{"formula": "orthorhombic lutetium silver selenide (LuAgSe₂)", "sg": "P2₁2₁2₁", "case": "temperature: 300, bands: hse06, carriers: electrons, doping: 19", "xc": "AMSET (r2SCAN's bands fitted to HSE06's, with spin-orbit coupling)", "mobility of electrons at 300 K by AMSET along the second-best axis [cm²/(V s)]": 10, "share of polar phonons in the pure crystal's scattering of electrons at 300 K [%]": 98, "rate at which polar phonons scatter electrons in the pure crystal at 300 K [per ps]": 111.6, "conductivity with 10¹⁹ electrons per cm³ at 300 K by AMSET [S/cm]": 58, "Seebeck coefficient with 10¹⁹ electrons per cm³ at 300 K by AMSET [μV/K]": -279}